Calculated properties

[r2SCAN with HSE06 band edges] orthorhombic LaTa3O9 (space group Pnma, orthorhombic), Ta vacancy defect (Vac_Ta), site 4a at 0 0 0: 0–0 transition energy for hole capture starting from charge state -2 = 2.20 eV
[r2SCAN] monoclinic Np2Cr2C3 (space group C2/m, monoclinic): largest atom-resolved magnetic moment = 2.66 μ_B, volume magnetization μ0M = 0.00 T, absolute spin polarisation at the Fermi level = 0.00 %, energetic preference for ferromagnetism over the lowest-lying alternative ordering = -62 meV per magnetic atom